1. Ta3C [P-1]: DFT (r2SCAN) unit cell volume 718.6 Å³, number of formula units Z 12
2. tau-manganese aluminum: DFT (r2SCAN) unit cell volume 27.78 Å³, number of atoms in the cell 2
3. LiCu2Ge [Fm-3m, cubic]: AM05 unit cell volume 195.8 Å³, number of formula units Z 4, volume per atom 12.24 Å³
4. Mg3Zn5S6Te2 [P3m1]: PET-OMAD-S (machine-learned potential) unit cell volume 361.9 Å³, number of formula units Z 1
5. Zr4Fe2Pt2Bi3Sb [C2, monoclinic]: DFT (r2SCAN) unit cell volume 505.7 Å³, number of atoms in the cell 24
6. Pb6Bi3IBr2 [C2/m, monoclinic]: DFT-PBEsol unit cell volume 821.1 Å³, number of atoms in the cell 24
7. Ca2MgTeO6 [C2/m, monoclinic]: OFR2 unit cell volume 233.3 Å³, number of atoms in the cell 20, volume per atom 11.67 Å³
8. Y3Zn9In2 [Immm, orthorhombic]: DFT (r2SCAN) unit cell volume (28 atoms) 526.4 Å³